According to HSE06, Cu2HgPbTe4 (I-42m) has a conventional cell volume (16 atoms) of 499.0 Å³. According to MACE-MPA-0 (machine-learned potential), SrHfZnCd3Sb4 (Pm) has a conventional cell volume (10 atoms) of 268.5 Å³.